DFT results

monoclinic Sn2Te5 (C2/m), holes
functional: HSE06 with spin–orbit coupling
Seebeck coefficient at 600 K (doping 1e+18 per cm³): 307 μV/K
Seebeck coefficient at 600 K (doping 1e+19 per cm³): 200 μV/K
Seebeck coefficient at 600 K (doping 1e+20 per cm³): 78 μV/K

monoclinic zirconium dioxide, holes
functional: r²SCAN with spin–orbit coupling
Seebeck coefficient at 600 K (doping 1e+18 per cm³): 754 μV/K
Seebeck coefficient at 600 K (doping 1e+19 per cm³): 555 μV/K
Seebeck coefficient at 600 K (doping 1e+20 per cm³): 357 μV/K
Seebeck coefficient at 600 K (doping 1e+21 per cm³): 161 μV/K

orthorhombic O7RhSbY2 (Imma), holes
functional: HSE06 with spin–orbit coupling
Seebeck coefficient at 600 K (doping 1e+18 per cm³): 647 μV/K
Seebeck coefficient at 600 K (doping 1e+19 per cm³): 449 μV/K
Seebeck coefficient at 600 K (doping 1e+20 per cm³): 255 μV/K
Seebeck coefficient at 600 K (doping 1e+21 per cm³): 89 μV/K

rhombohedral PtSe2 (platinum diselenide) (R-3m), n-type carriers
functional: r²SCAN with spin–orbit coupling
remark: The undoped crystal's own electrons and holes change the coefficient by 10 μV/K or more up to 10¹⁹ per cm³ at 600 K and up to 10²⁰ at 900 K, and the second set's often at heavier doping and lower temperature too. Those values hang on the gap, and on giving electrons and holes the same relaxation time. r2SCAN usually makes a gap too narrow. HSE06 gives these bands a gap of 0.76 eV
Seebeck coefficient at 600 K (doping 1e+18 per cm³): -327 μV/K
Seebeck coefficient at 600 K (doping 1e+19 per cm³): -448 μV/K
Seebeck coefficient at 600 K (doping 1e+20 per cm³): -280 μV/K
Seebeck coefficient at 600 K (doping 1e+21 per cm³): -113 μV/K